First-principles data

Crystal & Symmetry & Functional & Remark & Total spin moment [μB per formula unit] \\
\hline
PtPdCo & Imm2, No. 44 & PBEsol & another spin order may be lower & 2.66 \\
Tl₁₅Au₃₁NiGeAs₄P₂₈ & Pm, No. 6 & r2SCAN & - & 0.00 \\
OsBeSi & Pnma & r2SCAN & - & 0.00 \\
Ta5Mn4Rh & P4/mmm & r2SCAN & - & 0.77 \\
indium oxyhydroxide (InO(OH)) & Pmn2₁, No. 31 & r2SCAN & - & 0.00 \\
Sn₇Ni₂La₃ & Cmmm, No. 65 & r2SCAN & - & 0.00 \\
Bi₅PbIn₄ & R3m, No. 160 & r2SCAN & - & 0.00 \\
CoCl2 & P-3m1 & revPBE & other calculations of this phase find no net moment & 3.0 \\
YCaPTe & R3m, No. 160 & r²SCAN+rVV10 & - & 0.00 \\
TmAgTe2 & P-421m & HSEsol & 4f moments left out & 0.00 \\
InCoHf₂ & C2/m, No. 12 & r2SCAN & - & 0.00 \\
TaAg₃O₄ & I4̄3m, No. 217 & r2SCAN & - & 0.00 \\
Cd₂PtSc & Cmcm, No. 63 & r2SCAN & - & 0.00 \\
AgLiSe & P4/mmm, No. 123 & r²SCAN+D4 & - & 0.00 \\
Ir₉Fe₂Cr & P3̄m1, No. 164 & TM & another spin order may be lower & 7.46 \\
PtOsEr₂ & Fm3̄m, No. 225 & r2SCAN & 4f moments left out & 0.00 \\
cubic rubidium manganese trichloride & - & revTPSS & - & 0.00 \\
RuIr₃Rh₄Mn₄Si₄ & P4̄3m, No. 215 & SCAN+rVV10 & another spin order may be lower & 19.01 \\
Co₂FeMnAs₂ & Pmc2₁, No. 26 & r2SCAN & another spin order may be lower & 7.03 \\
UAcCa₂O₆ & R3, No. 146 & r²SCAN+U & - & 1.0 \\
Al₄CuGdGe₂ & R3̄m, No. 166 & HSE06 & another spin order may be lower & 7.08 \\
Zn₄CdO₅ & I4̄m2, No. 119 & HSE06 & - & 0.00 \\
TaPaO₄F₂ & Pnma, No. 62 & r²SCAN+rVV10 & - & 0.00 \\
PdZr₄Si & P4/mcc, No. 124 & r2SCAN & - & 0.00 \\